Computed values

Pd7Se4(100)/BiO2(100)
functional: r2SCAN+rVV10 with HSE06 band edges
remark: this method failed a lab check: a barrier's change between two metals on one substrate
hole barrier height: 2.03 eV

largely disordered CdPt/a-Al2O3 stack, interfacial oxygen 7 nm⁻²
functional: r2SCAN with HSE06 band edges
remark: a learned potential made the glass; doubtful
hole barrier height: 2.578 eV

crystalline Mo3AlN4/a-HfO2 stack, interfacial oxygen 2 nm⁻²
functional: r2SCAN with HSE06 band edges
remark: a learned potential made the glass; doubtful
hole barrier height: 3.755 eV

Pt3Al/a-SiO2 stack
functional: r2SCAN with HSE06 band edges
remark: a learned potential made the glass; doubtful
hole barrier height: 4.39 eV